Calculated properties

Within r2SCAN, Au2CsAs (Imma, No. 74) is found to have an E_compound − E_competing phases of 40 meV per atom. In experiments on unstrained NbC (Fm-3m), the resistivity is 19 μΩ cm. rock-salt NbC (Fm-3m) (-0.8% biaxial strain in the (111) plane) was studied in PBEsol, where its intrinsic resistivity at 300 K equals 16.9 μΩ·cm. Mn3Li2O7 (C2/m, No. 12) (transition: Néel) was studied in r2SCAN+U fit to orders, mean field, where its MFA antiferromagnetic transition temperature T_N by energy-mapping analysis equals 215 K. Within PET-OMAD-S (machine-learned potential), GaAg2Sc (Fm-3m, No. 225) is found to have a K0 of 95 GPa.